DFT results

When I-42d CuInTe2(103) on I-42d CuGaTe2(103), fit 2 is calculated with r2SCAN+rVV10 with dielectric-dependent hybrid r2SCAN band edges (remark: not checked against measurements), the VBO (CuInTe₂ relative to CuGaTe₂) is -0.03 eV and the CBO (CuInTe₂ relative to CuGaTe₂) is -0.39 eV.
When tetragonal CuAlSe₂ (103) on a tetragonal AgGaS₂ (103) substrate, coincidence cell 2 is calculated with HSE06 (remark: not checked against measurements), the VBO (CuAlSe₂ relative to AgGaS₂) is 0.59 eV and the CBO (CuAlSe₂ relative to AgGaS₂) is 0.61 eV.
We ran r2SCAN+rVV10 with HSE06 band edges on Pbam Bi2Al4O9(100) on I4/mmm Bi2O2Se(103) and found that its VBO (Bi₂Al₄O₉ relative to Bi₂O₂Se) is -0.99 eV.
When P4/ncc Sr3SiO5(110) on P63/mmc WS2(0001) is calculated with r2SCAN+rVV10 with HSE06 band edges, the VBO (Sr₃SiO₅ relative to WS₂) is 0.03 eV and the CBO (Sr₃SiO₅ relative to WS₂) is 4.14 eV.
When Cmcm Sr3Sn2O7(100) on Fd-3m Ge(100) is calculated with r2SCAN+rVV10 with HSE06 band edges, the VBO (Sr₃Sn₂O₇ relative to Ge) is -4.27 eV and the CBO (Sr₃Sn₂O₇ relative to Ge) is -0.81 eV.
When cubic AlAs (110) on a chalcopyrite MgGeAs₂ (110) substrate is calculated with r2SCAN+rVV10 with dielectric-dependent hybrid r2SCAN band edges (remark: not checked against measurements), the VBO (AlAs relative to MgGeAs₂) is -0.29 eV and the CBO (AlAs relative to MgGeAs₂) is 0.26 eV.
When cubic GeTe (100) on a cubic GaP (110) substrate is calculated with r2SCAN+rVV10 with HSE06 band edges, the VBO (GeTe relative to GaP) is 1.06 eV and the CBO (GeTe relative to GaP) is -0.873 eV.
We ran r2SCAN+rVV10 with HSE06 band edges on cubic ZnGa₂O₄ (100) on an orthorhombic CuSbS₂ (001) substrate and found that its VBO (ZnGa₂O₄ relative to CuSbS₂) is -2.98 eV and its CBO (ZnGa₂O₄ relative to CuSbS₂) is -0.196 eV.
When tetragonal CuBSe₂ (103) on a tetragonal CuAlS₂ (103) substrate is calculated with HSE06 (remark: not checked against measurements), the VBO (CuBSe₂ relative to CuAlS₂) is 0.86 eV and the CBO (CuBSe₂ relative to CuAlS₂) is 0.07 eV.
We ran r2SCAN+rVV10 with HSE06 band edges on tetragonal AgInSe₂ (101) on a cubic Si (110) substrate and found that its VBO (AgInSe₂ relative to Si) is -0.33 eV and its CBO (AgInSe₂ relative to Si) is -0.56 eV.
When hexagonal WS₂ (0001) on a rhombohedral Al₂O₃ (0001) substrate, coincidence cell 2 is calculated with r2SCAN+rVV10 with HSE06 band edges, the VBO (WS₂ relative to Al₂O₃) is 1.68 eV and the CBO (WS₂ relative to Al₂O₃) is -5.01 eV.
We ran r2SCAN+rVV10 with HSE06 band edges on rhombohedral NaScO₂ (10-14) on a cubic CdTe (110) substrate and found that its VBO (NaScO₂ relative to CdTe) is -1.56 eV and its CBO (NaScO₂ relative to CdTe) is 2.93 eV.
When P4/nmm SnO(001) on Fm-3m Rb2S(110) is calculated with r2SCAN+rVV10 with HSE06 band edges, the VBO (SnO relative to Rb₂S) is 0.599 eV and the CBO (SnO relative to Rb₂S) is -2.12 eV.
When zircon-type HfSiO₄ (100) on an orthorhombic Au₂O₃ (100) substrate is calculated with r2SCAN+rVV10 with HSE06 band edges, the VBO (HfSiO₄ relative to Au₂O₃) is -1.98 eV and the CBO (HfSiO₄ relative to Au₂O₃) is 2.81 eV.
We ran HSE06 on I-42d AgInSe2(101) on I-42d AgAlTe2(101), fit 2 (remark: not checked against measurements) and found that its VBO (AgInSe₂ relative to AgAlTe₂) is -0.41 eV and its CBO (AgInSe₂ relative to AgAlTe₂) is -1.49 eV.
When orthorhombic Ca₃GeO (110) on a hexagonal WSe₂ (0001) substrate is calculated with r2SCAN+rVV10 with HSE06 band edges, the VBO (Ca₃GeO relative to WSe₂) is 1.29 eV and the CBO (Ca₃GeO relative to WSe₂) is 0.48 eV.